Calculated properties

Compound  Space group  Case  Theory  Remark  Result
Ca₂Zr₇O₁₆  No. 148  electrons as charge carriers  HSE06+SOC  -  Seebeck coefficient at 300 K and a carrier concentration of 1e+18 cm⁻³ -728 uV/K; Seebeck coefficient at 300 K and a carrier concentration of 1e+19 cm⁻³ -529 uV/K; Seebeck coefficient at 300 K and a carrier concentration of 1e+20 cm⁻³ -330 uV/K; Seebeck coefficient at 300 K and a carrier concentration of 1e+21 cm⁻³ -127 uV/K
BaPt  P63/mmc  holes  HSE06+SOC  -  Seebeck coefficient at 300 K and a carrier concentration of 1e+18 cm⁻³ -16 uV/K; Seebeck coefficient at 300 K and a carrier concentration of 1e+19 cm⁻³ -16 uV/K; Seebeck coefficient at 300 K and a carrier concentration of 1e+20 cm⁻³ -13 uV/K; Seebeck coefficient at 300 K and a carrier concentration of 1e+21 cm⁻³ 25 uV/K
Hf2ZrPt4Sb4  I-42m  holes  HSE06+SOC  -  Seebeck coefficient at 300 K and a carrier concentration of 1e+18 cm⁻³ 505 uV/K; Seebeck coefficient at 300 K and a carrier concentration of 1e+19 cm⁻³ 312 uV/K; Seebeck coefficient at 300 K and a carrier concentration of 1e+20 cm⁻³ 149 uV/K; Seebeck coefficient at 300 K and a carrier concentration of 1e+21 cm⁻³ 53 uV/K
ordered Rb₁.₅Na₀.₅BeF₄  No. 164  electrons as charge carriers  HSE06+SOC  -  Seebeck coefficient at 300 K and a carrier concentration of 1e+18 cm⁻³ -410 uV/K; Seebeck coefficient at 300 K and a carrier concentration of 1e+19 cm⁻³ -218 uV/K; Seebeck coefficient at 300 K and a carrier concentration of 1e+20 cm⁻³ -71 uV/K
C6H6CuN5  Pmmn  holes  r2SCAN+SOC  -  Seebeck coefficient at 300 K and a carrier concentration of 1e+18 cm⁻³ 735 uV/K; Seebeck coefficient at 300 K and a carrier concentration of 1e+19 cm⁻³ 536 uV/K; Seebeck coefficient at 300 K and a carrier concentration of 1e+20 cm⁻³ 338 uV/K; Seebeck coefficient at 300 K and a carrier concentration of 1e+21 cm⁻³ 142 uV/K
Sn(SCN)F  No. 62  electrons as charge carriers  HSE06+SOC  -  Seebeck coefficient at 300 K and a carrier concentration of 1e+18 cm⁻³ -637 uV/K; Seebeck coefficient at 300 K and a carrier concentration of 1e+19 cm⁻³ -438 uV/K; Seebeck coefficient at 300 K and a carrier concentration of 1e+20 cm⁻³ -240 uV/K; Seebeck coefficient at 300 K and a carrier concentration of 1e+21 cm⁻³ -54 uV/K
BaCaTe2  R-3m  holes  HSE06+SOC  -  Seebeck coefficient at 300 K and a carrier concentration of 1e+18 cm⁻³ 418 uV/K; Seebeck coefficient at 300 K and a carrier concentration of 1e+19 cm⁻³ 237 uV/K; Seebeck coefficient at 300 K and a carrier concentration of 1e+20 cm⁻³ 100 uV/K; Seebeck coefficient at 300 K and a carrier concentration of 1e+21 cm⁻³ 28 uV/K
ordered BeSn₀.₅Ge₀.₅P₂  No. 82  electrons as charge carriers  r2SCAN+SOC  -  Seebeck coefficient at 300 K and a carrier concentration of 1e+18 cm⁻³ -442 uV/K; Seebeck coefficient at 300 K and a carrier concentration of 1e+19 cm⁻³ -250 uV/K; Seebeck coefficient at 300 K and a carrier concentration of 1e+20 cm⁻³ -102 uV/K; Seebeck coefficient at 300 K and a carrier concentration of 1e+21 cm⁻³ -43 uV/K
ScInF₆  No. 148  electrons as charge carriers  r2SCAN+SOC  -  Seebeck coefficient at 300 K and a carrier concentration of 1e+18 cm⁻³ -448 uV/K; Seebeck coefficient at 300 K and a carrier concentration of 1e+19 cm⁻³ -254 uV/K; Seebeck coefficient at 300 K and a carrier concentration of 1e+20 cm⁻³ -93 uV/K; Seebeck coefficient at 300 K and a carrier concentration of 1e+21 cm⁻³ -56 uV/K
Au₃NbTe₂Se₂  No. 35  electrons as charge carriers  r2SCAN+SOC  The undoped crystal's own electrons and holes change the coefficient by 10 μV/K or more up to 10¹⁸ per cm³ at 900 K, and the second set's often at heavier doping and lower temperature too. Those values hang on the gap, and on giving electrons and holes the same relaxation time. r2SCAN usually makes a gap too narrow. HSE06 gives these bands a gap of 1.46 eV  Seebeck coefficient at 300 K and a carrier concentration of 1e+18 cm⁻³ -430 uV/K; Seebeck coefficient at 300 K and a carrier concentration of 1e+19 cm⁻³ -246 uV/K; Seebeck coefficient at 300 K and a carrier concentration of 1e+20 cm⁻³ -141 uV/K; Seebeck coefficient at 300 K and a carrier concentration of 1e+21 cm⁻³ -96 uV/K
SrInTaO₅  No. 15  electrons as charge carriers  r2SCAN+SOC  -  Seebeck coefficient at 300 K and a carrier concentration of 1e+18 cm⁻³ -398 uV/K; Seebeck coefficient at 300 K and a carrier concentration of 1e+19 cm⁻³ -209 uV/K; Seebeck coefficient at 300 K and a carrier concentration of 1e+20 cm⁻³ -67 uV/K
TaO₂  No. 88  valence-band holes  r2SCAN+SOC  The undoped crystal's own electrons and holes change the coefficient by 10 μV/K or more up to 10¹⁹ per cm³ at 600 K and up to 10²⁰ at 900 K, and the second set's often at heavier doping and lower temperature too. Those values, of which some even have their sign reversed, hang on the gap, and on giving electrons and holes the same relaxation time. r2SCAN usually makes a gap too narrow. HSE06 gives these bands a gap of 1.32 eV; The holes are so heavy that they may hop rather than move in bands, which the calculation assumes  Seebeck coefficient at 300 K and a carrier concentration of 1e+18 cm⁻³ 688 uV/K; Seebeck coefficient at 300 K and a carrier concentration of 1e+19 cm⁻³ 490 uV/K; Seebeck coefficient at 300 K and a carrier concentration of 1e+20 cm⁻³ 295 uV/K; Seebeck coefficient at 300 K and a carrier concentration of 1e+21 cm⁻³ 136 uV/K
Hf₂ZrSe₆  No. 12  valence-band holes  r2SCAN+SOC  The undoped crystal's own electrons and holes change the coefficient by 10 μV/K or more up to 10¹⁸ per cm³ at 600 K and up to 10¹⁹ at 900 K, and the second set's often at heavier doping and lower temperature too. Those values hang on the gap, and on giving electrons and holes the same relaxation time. r2SCAN usually makes a gap too narrow. HSE06 gives these bands a gap of 0.77 eV  Seebeck coefficient at 300 K and a carrier concentration of 1e+18 cm⁻³ 404 uV/K; Seebeck coefficient at 300 K and a carrier concentration of 1e+19 cm⁻³ 218 uV/K; Seebeck coefficient at 300 K and a carrier concentration of 1e+20 cm⁻³ 97 uV/K; Seebeck coefficient at 300 K and a carrier concentration of 1e+21 cm⁻³ 32 uV/K
ordered Mg₀.₅Cd₀.₅Te  No. 8  valence-band holes  HSE06+SOC  -  Seebeck coefficient at 300 K and a carrier concentration of 1e+18 cm⁻³ 502 uV/K; Seebeck coefficient at 300 K and a carrier concentration of 1e+19 cm⁻³ 307 uV/K; Seebeck coefficient at 300 K and a carrier concentration of 1e+20 cm⁻³ 134 uV/K; Seebeck coefficient at 300 K and a carrier concentration of 1e+21 cm⁻³ 36 uV/K
PbTa₂V₂O₁₁  No. 166  valence-band holes  HSE06+SOC  -  Seebeck coefficient at 300 K and a carrier concentration of 1e+18 cm⁻³ 623 uV/K; Seebeck coefficient at 300 K and a carrier concentration of 1e+19 cm⁻³ 425 uV/K; Seebeck coefficient at 300 K and a carrier concentration of 1e+20 cm⁻³ 232 uV/K; Seebeck coefficient at 300 K and a carrier concentration of 1e+21 cm⁻³ 112 uV/K
Zn₃Te₂Se  No. 9  electrons as charge carriers  r2SCAN+SOC  -  Seebeck coefficient at 300 K and a carrier concentration of 1e+18 cm⁻³ -224 uV/K; Seebeck coefficient at 300 K and a carrier concentration of 1e+19 cm⁻³ -77 uV/K; Seebeck coefficient at 300 K and a carrier concentration of 1e+20 cm⁻³ -23 uV/K
MgInF₃  No. 12  valence-band holes  r2SCAN+SOC  -  Seebeck coefficient at 300 K and a carrier concentration of 1e+18 cm⁻³ 661 uV/K; Seebeck coefficient at 300 K and a carrier concentration of 1e+19 cm⁻³ 464 uV/K; Seebeck coefficient at 300 K and a carrier concentration of 1e+20 cm⁻³ 269 uV/K; Seebeck coefficient at 300 K and a carrier concentration of 1e+21 cm⁻³ 97 uV/K
RuAl₂  No. 139  valence-band holes  r2SCAN+SOC  The undoped crystal's own electrons and holes change the coefficient by 10 μV/K or more up to 10¹⁹ per cm³ at 300 K, up to 10²⁰ at 600 K and up to 10²⁰ at 900 K, and the second set's often at heavier doping and lower temperature too. Those values hang on the overlap, and on giving electrons and holes the same relaxation time. HSE06 gives these bands a gap of 0.45 eV  Seebeck coefficient at 300 K and a carrier concentration of 1e+18 cm⁻³ 42 uV/K; Seebeck coefficient at 300 K and a carrier concentration of 1e+19 cm⁻³ 49 uV/K; Seebeck coefficient at 300 K and a carrier concentration of 1e+20 cm⁻³ 72 uV/K; Seebeck coefficient at 300 K and a carrier concentration of 1e+21 cm⁻³ 40 uV/K
LaB₂C₂  No. 127  valence-band holes  r2SCAN+SOC  The undoped crystal's own electrons and holes change the coefficient by 10 μV/K or more up to 10²¹ per cm³ at 300 K, up to 10²¹ at 600 K and up to 10²¹ at 900 K, and the second set's often at heavier doping and lower temperature too. Those values, of which some even have their sign reversed, hang on the overlap, and on giving electrons and holes the same relaxation time. r2SCAN can close a real gap  Seebeck coefficient at 300 K and a carrier concentration of 1e+18 cm⁻³ -4 uV/K; Seebeck coefficient at 300 K and a carrier concentration of 1e+19 cm⁻³ -4 uV/K; Seebeck coefficient at 300 K and a carrier concentration of 1e+20 cm⁻³ -4 uV/K; Seebeck coefficient at 300 K and a carrier concentration of 1e+21 cm⁻³ -4 uV/K
BaGaSnH  No. 156  valence-band holes  HSE06+SOC  -  Seebeck coefficient at 300 K and a carrier concentration of 1e+18 cm⁻³ 248 uV/K; Seebeck coefficient at 300 K and a carrier concentration of 1e+19 cm⁻³ 104 uV/K; Seebeck coefficient at 300 K and a carrier concentration of 1e+20 cm⁻³ 58 uV/K
CsC2N5  C2/c  electrons  r2SCAN+SOC  The electrons are so heavy that they may hop rather than move in bands, which the calculation assumes  Seebeck coefficient at 300 K and a carrier concentration of 1e+18 cm⁻³ -704 uV/K; Seebeck coefficient at 300 K and a carrier concentration of 1e+19 cm⁻³ -505 uV/K; Seebeck coefficient at 300 K and a carrier concentration of 1e+20 cm⁻³ -308 uV/K; Seebeck coefficient at 300 K and a carrier concentration of 1e+21 cm⁻³ -119 uV/K
LaRhC₂  No. 76  valence-band holes  HSE06+SOC  -  Seebeck coefficient at 300 K and a carrier concentration of 1e+18 cm⁻³ 202 uV/K; Seebeck coefficient at 300 K and a carrier concentration of 1e+19 cm⁻³ 363 uV/K; Seebeck coefficient at 300 K and a carrier concentration of 1e+20 cm⁻³ 188 uV/K; Seebeck coefficient at 300 K and a carrier concentration of 1e+21 cm⁻³ 35 uV/K
Sr(ClO₄)₂·4H₂O  No. 2  electrons as charge carriers  HSE06+SOC  -  Seebeck coefficient at 300 K and a carrier concentration of 1e+18 cm⁻³ -416 uV/K; Seebeck coefficient at 300 K and a carrier concentration of 1e+19 cm⁻³ -224 uV/K; Seebeck coefficient at 300 K and a carrier concentration of 1e+20 cm⁻³ -74 uV/K
orthorhombic black P  -  valence-band holes  HSE06+SOC  -  Seebeck coefficient at 300 K and a carrier concentration of 1e+18 cm⁻³ 346 uV/K; Seebeck coefficient at 300 K and a carrier concentration of 1e+19 cm⁻³ 163 uV/K; Seebeck coefficient at 300 K and a carrier concentration of 1e+20 cm⁻³ 46 uV/K